Computed values

Q: What does r2SCAN + spin-orbit coupling give for Fe₂TiSi (space group Fm3̄m, No. 225)?
A: The valence-band split-off energy is 0.025 eV, the valence-band spin-splitting energy is 0.00 meV, the coefficient α of the SOC-induced valence-band spin splitting is 0.00 eV Å, the spin-splitting energy ΔE (CB) is 0.00 meV and the SOC-induced spin-splitting parameter α (conduction band) is 0.00 eV Å.

Q: What does PET-OMAD-S (machine-learned potential) give for BaPd2Ag4 (space group I4/mmm) (remark: without LO-TO splitting)?
A: The ω_max(Γ) is 192 cm^-1.

Q: What does r2SCAN+rVV10 give for I4̄2d CuGaTe₂(103) on a Pnma Sb₂S₃(100) substrate?
A: The work of separation per unit area is 0.257 J m-2, the minimum interfacial distance is 2.30 Å and the interface dipole Δ is 0.327 eV.

Q: What does r2SCAN with HSE06 band edges give for the point defect Mg_Er in tetragonal Er₂Ge₂O₇?
A: The 0–0 transition energy for electron capture starting from charge state 0 is 4.11 eV, the E_rel (e⁻ capture at q = 0) is 1.28 eV, the avg. phonon energy (e⁻ capture at q = 0) is 59 meV, the lower-bound estimate of the Huang–Rhys parameter S for electron trapping in charge state 0 is 21.9, the classical activation energy for non-radiative electron capture by a centre of charge 0 is 1.56 eV and the luminescence band maximum for radiative capture of an electron by the defect with charge 0 is 2.83 eV.

Task: estimate the r2SCAN result for Pt6AuAl (space group P4/mmm).
Answer: stiffness matrix element C11 289 GPa, stiffness matrix element C12 233 GPa, stiffness matrix element C13 205 GPa, stiffness matrix element C33 308 GPa, stiffness matrix element C44 63.0 GPa and stiffness matrix element C66 97.9 GPa

Task: estimate the r2SCAN result for Cu₃MnS₄ (space group P4̄3m, No. 215).
Answer: K/μ 1.86, longitudinal speed of sound 4.39 km s⁻¹, vt 2.45 km s⁻¹, average acoustic velocity 2.73 km s⁻¹, characteristic Debye temperature Θ 301 K and minimal lattice thermal conductivity (k_min) 0.71 W/m·K

Task: estimate the r2SCAN result for Cu₂InSeS₂(010) (space group Cc, No. 9) (CuS-terminated, with InSe beneath).
Answer: work function φ 5.62 eV

Task: estimate the PBEsol result for AuSnBi (space group P3m1, No. 156).
Answer: density of electronic states g(E) within roughly 0.2 eV on either side of the Fermi level 0.461 states/eV per atom and mean Fermi speed 10.94 10⁵ m/s

Task: estimate the r2SCAN result for Y2MgIr (space group P4/mmm).
Answer: shortest Y–Ir distance 2.96 Å and shortest Y–Mg distance 3.37 Å

Q: What does r2SCAN give for ordered K₁.₅Na₀.₅WO₄ (space group C2/c, No. 15)?
A: The electron DOS mass mde is 2.5 m0, the conduction-band effective DOS at 300 K is 9.7e+19 cm⁻³, the splitting between the lowest and second-lowest conduction bands is 0.09 eV, the effective mass (holes) is 13 m0, the hole DOS effective mass is 19 m0 and the valence band effective density of states Nv at 300 K is 2e+21 cm⁻³.

Task: estimate the PBEsol+DMFT result for Rh₅Co₇ (space group P3m1, No. 156).
Answer: largest local d moment surviving at long times in the paramagnet 0.933 Bohr magnetons, largest instantaneous d-shell magnetic moment 1.710 Bohr magnetons and QP mass enhancement 2.178

Task: estimate the r2SCAN+U+rVV10 result for Tl2InCrCl6 (space group R-3).
Answer: magnetic moment per atom 0.00 Bohr magnetons per atom

Q: What does r2SCAN give for BaSrSn (space group Pnma, No. 62)?
A: The effective mass of electrons is 0.21 m0.

Q: What does r2SCAN give for Mg₃Pd₂Ga₄ (space group C2/m, No. 12)?
A: The 4d orbital population per Pd atom (occupied states) is 9.4, the occupied Pd 4d band center relative to the Fermi level is -3.98 eV, the 4s orbital population per Ga atom (occupied states) is 1.2, the occupied Ga 4s band center relative to the Fermi level is -6.87 eV, the 4p orbital population per Ga atom (occupied states) is 2.6 and the occupied Ga 4p band center relative to the Fermi level is -3.59 eV.

Measurements on unstrained CaIn2O4 (Pnma) find a band gap of 3.2 eV (powder, approximate, RuO2-loaded photocatalyst).
Task: estimate the PBEsol result for CaIn2O4 (space group Cmcm) (+1.5% biaxial strain in the (100) plane).
Answer: calculated smallest valence-to-conduction band gap at the same k-point 1.668 eV

Q: What does HSE06 give for ordered LiTa₀.₁₂₅Nb₀.₈₇₅O₃ (space group R3, No. 146)?
A: The calculated band gap is 5.04 eV.